DFT results

| Crystal | Symmetry | Functional | Shear modulus of elasticity [GPa] | Tensile modulus [GPa] | ν | D_calc [g/cm³] | B [GPa] | Universal anisotropy index (5G_V/GR + KV/KR − 6) | observed |
|---|---|---|---|---|---|---|---|---|---|
| Ag2CrF7 | C2/c | r²SCAN+U | 25.3 | 66.9 | 0.32 | 5.39 | 54.4 | 1.6 | - |
| monoclinic Ba2Cd2As3 | C2/m, no. 12 | r²SCAN+rVV10 | 30.1 | 74.8 | 0.24 | 6.00 | 48.0 | 0.20 | - |
| orthorhombic YMg3Ga2 | Immm, no. 71 | DFT (r2SCAN) | 36.4 | 89.2 | 0.23 | 3.84 | 53.9 | 0.19 | - |
| CdI2-type VCl2 | P-3m1 | r²SCAN+U+rVV10 | 14.5 | 36.5 | 0.26 | 3.13 | 22.2 | 2.9 | density = 3.09 g/cm³ (hexagonal), bulk modulus = 22.5 GPa |